DFT results

With r²SCAN, we obtain for Ca₃PdAu₂Sn₃ (P6̄2m) a plasma frequency of 3.97 eV, a root-mean-square Fermi velocity of 4.88 ×10⁵ m/s, a ρ0λ product of 17.4 ×10⁻¹⁶ Ω m², a minimum plasma energy ħω_p of 3.92 eV, a maximum Drude plasma frequency of 4.07 eV and a ρλ product along the best axis of 16.4 ×10⁻¹⁶ Ω m².
With r²SCAN, we obtain for ZrTaSb (I4/mmm) a shear modulus G of 47.5 GPa, an elastic modulus of 128 GPa, a Poisson's ratio of 0.35, a crystallographic density Dx of 10.3 g/cm³, a K of 139 GPa and a universal anisotropy index A^U of 3.9.
With r²SCAN, we obtain for Ni₂CuGa (P4/mmm) a ⟨V_Bader⟩(Ni) of 11.4 Å³, a ⟨V_Bader⟩(Cu) of 11.0 Å³ and a ⟨V_Bader⟩(Ga) of 11.3 Å³.
With r2SCAN+rVV10, we obtain for CuTaF₆ (C2/m) a ⟨V_Bader⟩(Cu) of 14.0 Å³, a ⟨V_Bader⟩(Ta) of 8.7 Å³ and a ⟨V_Bader⟩(F) of 14.1 Å³.
With r²SCAN, we obtain for TiAgAl (Imma) a minimum silver–aluminum bond distance d_min of 2.60 Å and a minimum titanium–aluminum bond distance d_min of 2.99 Å.
Calculations on KCo₅Se₈ (C2/m) with r²SCAN yield a distance to the convex hull of 21 meV/atom, a cohesive energy (E_coh) of 3.63 eV per atom and a crystallographic density Dx of 6.09 g/cm³.
Calculations on the Ta(100)/rhombohedral GeTe(112̄0) interface, coincidence cell 2 with r2SCAN+rVV10 yield a minimum distance across the interface d_min of 2.61 Å and an interfacial dipole shift of -1.18 eV.
Calculations on AgMg2PuO6 (R3) with r²SCAN yield an energy offset ΔE to the next same-spin valence band of 0.03 eV.
Calculations on Ag₂ZnSiTe₄ (I4̄2m) with r2SCAN+rVV10 yield a distance to the convex hull of 34 meV/atom, a cohesive energy (E_coh) of 3.02 eV per atom, a crystallographic density Dx of 5.78 g/cm³ and a heat of formation with spin-orbit effects included of -0.155 eV per atom.
Calculations on a-Se-Te-Ge (27 at.% Te and 8 at.% Ge, balance Se) with r²SCAN (remark: a learned potential made the glass) yield a total dielectric constant (electronic + ionic) of 15.381.
Calculations on CaHfNi2 (P4/mmm) with HSE06 yield an average DOS within approximately ±0.2 eV of the Fermi level of 0.440 states/eV per atom and an average Fermi velocity of 5.357 10⁵ m/s.
Calculations on SrCuRuO₅ (C2/c) with r2SCAN+U yield a g(EF) of 0.42 per eV per atom.